First-principles data

optPBE-vdW run on Ba2Pd6GeAs [R-3m] (remark: doubtful: it includes the strain energy of another functional's geometry) finished: formation enthalpy = -0.65 eV per atom